Calculated properties

Task: estimate the r²SCAN result for Mg5GaAl2 in Cmcm.
Answer: hyperbolic window width 0.00 eV and mean ε2 over 800–2500 nm (interband only, no Drude term) 88

Q: What does r²SCAN give for PdV2N in R3m?
A: The hyperbolic window width is 0.00 eV and the mean ε2 over 800–2500 nm (interband only, no Drude term) is 55.